Simulation summary

At the PBEsol level, Hg4PbSeTe4 (space group R3m) shows a conventional cell volume (hexagonal axes) of 1064 Å³ and a number of formula units Z of 3.
According to PBEsol, lanthanum(III) sulfide (La2S3) (space group C2/m) has a conventional cell volume of 611.5 Å³ and a number of formula units Z of 4.
According to vdW-DF3-opt2, FeTiSi (space group Pnma) has a conventional cell volume (Z = 4) of 155.2 Å³.
At the PBE+D3(BJ) level, BiSbS3 (space group C2/m) shows a conventional cell volume (Z = 4) of 492.4 Å³.
At the PET-OMat-S (machine-learned potential) level, LiSrTiH6 (space group F-43m) shows a conventional cell volume (Z = 4) of 455.2 Å³ and a volume per atom of 12.64 Å³.
At the r²SCANh level, NaMgF3 (space group Pnma) shows a conventional cell volume (20 atoms) of 220.6 Å³.
According to LDA, ordered GaP0.4Sb0.6 (space group I-4m2) has a conventional cell volume of 486.9 Å³ and a number of atoms in the cell of 20.
According to r2SCAN, ZnMnSe2 (space group P3m1) has a conventional cell volume (4 atoms) of 95.60 Å³ and a volume per atom of 23.90 Å³.
At the r²SCAN+D3(BJ) level, GeSiC2 (space group P-4m2) shows a conventional cell volume of 44.00 Å³ and a number of formula units Z of 1.
According to HSE06, GaAlInScN4 (space group Cm) has a conventional cell volume of 167.6 Å³ and a number of formula units Z of 2.
At the r2SCAN level, Cu3SrSi2 (space group P6/mmm) shows a conventional cell volume of 96.18 Å³ and a number of formula units Z of 1.
According to PET-OMAD-S (machine-learned potential), SnSi4GeC6 (space group Cm) has a conventional cell volume of 275.2 Å³, a number of formula units Z of 2 and a volume per atom of 11.47 Å³.
According to r2SCAN, GdLiCl4 (space group I41/a) has a conventional cell volume of 552.2 Å³ and a number of atoms in the cell of 24.
According to LDA, Ga4TeSeS2 (space group Pm) has a conventional cell volume of 197.0 Å³ and a number of formula units Z of 1.
At the r2SCAN level, Ga2Zn4CaGe2 (space group P4/mmm) shows a conventional cell volume (9 atoms) of 160.2 Å³ and a volume per atom of 17.80 Å³.
According to r2SCAN, In8AgMg2 (space group P4/mmm) has a conventional cell volume of 268.4 Å³, a number of formula units Z of 1 and a volume per atom of 24.40 Å³.
At the PBEsol level, AuPd3Fe2 (space group Cmmm) shows a conventional cell volume of 169.3 Å³ and a number of formula units Z of 2.
At the PBE level, MoTiN (space group P3m1) shows a conventional cell volume of 37.03 Å³ and a number of atoms in the cell of 3.
At the r2SCAN level, ordered Rb0.75Na0.25Au (space group I-4m2) shows a conventional cell volume (16 atoms) of 544.0 Å³ and a volume per atom of 34.00 Å³.
At the PBEsol level, Ni2CoV3Si3 (space group Amm2) shows a conventional cell volume of 213.1 Å³ and a number of formula units Z of 2.
At the PBEsol level, BiPd2SrP (space group Fmm2) shows a conventional cell volume of 425.4 Å³ and a number of formula units Z of 4.
According to r2SCAN, RbKSiF6 (space group F-43m) has a conventional cell volume of 559.8 Å³ and a number of formula units Z of 4.
According to r2SCAN, PdTaHf2Si4 (space group Pmm2) has a conventional cell volume (Z = 1) of 129.0 Å³.
According to PET-OMat-S (machine-learned potential), CuAu-ordered InGaSb2 (space group P-4m2) has a conventional cell volume (4 atoms) of 132.9 Å³.
At the PET-OMat-S (machine-learned potential) level, Ba4SeSTe2 (space group Pmm2) shows a conventional cell volume of 319.7 Å³, a number of formula units Z of 1 and a volume per atom of 39.97 Å³.
At the vdW-DF2 level, rock salt thulium monoarsenide (space group Fm-3m) shows a conventional cell volume of 203.4 Å³ and a number of atoms in the cell of 8.
At the r2SCAN level, magnesium hexafluorostannate (MgSnF6) (space group C2/m) shows a conventional cell volume (16 atoms) of 227.4 Å³.
At the PBEsol+D3 level, Ge2CSe6 (space group C222) shows a conventional cell volume (Z = 2) of 541.9 Å³.
At the r2SCAN level, Ru4Zn2SnGe (space group P4/mmm) shows a conventional cell volume of 113.1 Å³ and a number of formula units Z of 1.
At the r2SCAN level, Ba3WSe6 (space group Fm-3m) shows a conventional cell volume of 1319 Å³, a number of formula units Z of 4 and a volume per atom of 32.97 Å³.
According to LDA, HgPbO2 (space group R-3m) has a conventional cell volume (hexagonal axes) of 234.0 Å³, a number of atoms in the cell of 12 and a volume per atom of 19.50 Å³.
At the PBEsol level, Rb2H2Te (space group C2/c) shows a conventional cell volume (Z = 4) of 596.1 Å³.